Computed values

WIr3 in No. 221; BLYP; conventional cell volume (Z = 1): 61.73 Å³
Pb3GeTe4 in No. 123; DFT-PBEsol; unit cell volume (8 atoms): 252.9 Å³; volume per atom: 31.61 Å³